Computed values

Task: estimate the r2SCAN+rVV10 result for IrN₂O₇ [Cm].
Answer: volume of the conventional unit cell 573.2 Å³ and number of atoms in the cell 40

Q: What does PBEsol give for PbSe₂Sn [P4/nmm]?
A: The volume of the unit cell is 218.2 Å³ and the number of formula units Z is 2.

Task: estimate the PET-OMAD-S (machine-learned potential) result for BaCuMg [P6̄m2].
Answer: unit-cell volume (3 atoms) 87.96 Å³

Task: estimate the r2SCAN result for K2CoPd2S4 [Fmmm].
Answer: cell volume V 824.0 Å³ and number of formula units Z 4

Q: What does r2SCAN give for AsBO₅Zn [P3₁21]?
A: The unit-cell volume is 246.1 Å³ and the number of atoms in the cell is 24.

Task: estimate the PET-OMat-S (machine-learned potential) result for Ag₃CuLiZn₄ [Imm2].
Answer: volume of the unit cell 275.1 Å³ and number of formula units Z 2

Task: estimate the PBEsol result for GePt₄Si₃Zr₄ [Pm].
Answer: volume of the unit cell (12 atoms) 195.0 Å³

Task: estimate the SCAN result for Al4CN2O [I-42m].
Answer: conventional cell volume (Z = 2) 171.7 Å³

Task: estimate the r2SCAN+rVV10 result for Ni₂RhSc₃ [P4/mmm].
Answer: conventional cell volume (6 atoms) 94.60 Å³

Q: What does HSE06 give for CoNb₄Zr [P4/mmm]?
A: The unit cell volume (6 atoms) is 103.3 Å³.

Task: estimate the LDA result for Sc₂Y [I4/mmm].
Answer: unit cell volume 147.6 Å³ and number of atoms in the cell 6

Task: estimate the PET-MAD-S 1.6 (machine-learned potential) result for InPt₂Sc [P4/mmm].
Answer: unit cell volume 70.89 Å³ and number of atoms in the cell 4

Q: What does r2SCAN give for BaPtSr [Pnma]?
A: The volume of the conventional unit cell (12 atoms) is 401.3 Å³ and the volume per atom is 33.44 Å³.

Q: What does SevenNet-l3i5 (machine-learned potential) give for C₂La₆SiZn [P4/mmm]?
A: The cell volume (Z = 1) is 276.4 Å³.

Task: estimate the PBE result for Hf2AsO2Br [P21].
Answer: conventional cell volume (Z = 2) 201.0 Å³

Task: estimate the rVV10 result for HfNbS₆Sn [R3].
Answer: volume of the conventional unit cell (hexagonal axes) 617.3 Å³ and number of formula units Z 3

Task: estimate the PET-OMat-S (machine-learned potential) result for Ni₃Ti [Pmmn].
Answer: volume of the unit cell 94.00 Å³ and number of formula units Z 2

Q: What does r2SCAN give for Re₃W [P6₃/mmc]?
A: The volume of the unit cell (8 atoms) is 120.3 Å³ and the volume per atom is 15.04 Å³.

Task: estimate the r2SCAN result for Ni₂S₄Zr [I4₁/a].
Answer: volume of the conventional unit cell 460.0 Å³, number of atoms in the cell 28 and volume per atom 16.43 Å³

Q: What does PBEsol give for Al₂Ga₂InN₅ [R3m]?
A: The cell volume (hexagonal axes) is 287.2 Å³, the number of atoms in the cell is 30 and the volume per atom is 9.574 Å³.

Q: What does PET-OMAD-S (machine-learned potential) give for In₇Te₄Tl [Cm]?
A: The volume of the unit cell (24 atoms) is 732.4 Å³.

Q: What does r2SCAN+rVV10+SOC give for AgAuLa₂Sn₄ [Amm2]?
A: The unit cell volume (16 atoms) is 405.9 Å³.

Task: estimate the SevenNet-0 (machine-learned potential) result for CN₃Nb₄ [P3̄m1].
Answer: cell volume 90.94 Å³, number of atoms in the cell 8 and volume per atom 11.37 Å³

Task: estimate the r2SCAN+rVV10 result for GdCu2Br5 [I4/m].
Answer: volume of the conventional unit cell 433.6 Å³ and number of atoms in the cell 16

Task: estimate the r2SCAN result for Au₂CaSn₂ [C2/m].
Answer: unit cell volume 244.6 Å³ and number of formula units Z 2

Task: estimate the PBEsol result for HfZrTi2Pd4Cu4Al4 [I-42m].
Answer: unit cell volume 473.2 Å³ and number of formula units Z 2

Task: estimate the LDA result for Ga₄Nb₅ [P6₃/mcm].
Answer: volume of the conventional unit cell (Z = 2) 285.3 Å³

Q: What does r2SCAN give for CuGaI₄ [I4̄]?
A: The conventional cell volume (Z = 2) is 454.1 Å³.

Q: What does r2SCAN give for H₁₂Li₄N₆Zn [C222₁]?
A: The conventional cell volume (Z = 4) is 749.8 Å³.

Q: What does SevenNet-l3i5 (machine-learned potential) give for Mn₃Mo₂Si [R3̄m]?
A: The unit cell volume (hexagonal axes) is 228.0 Å³ and the number of atoms in the cell is 18.

Q: What does r2SCAN give for AsBCd₃O₃ [P6₃/mmc]?
A: The unit-cell volume is 242.1 Å³ and the number of formula units Z is 2.

Task: estimate the BEEF-vdW result for cubic perovskite TlMnCl3 [Pm-3m].
Answer: cell volume (5 atoms) 133.9 Å³